With OFR2, we obtain for monoclinic SbTeSe₄ [P2/m] (remark: doubtful: it includes the strain energy of another functional's geometry) an energy relative to the ordered C2/c structure of -0.415 meV per atom.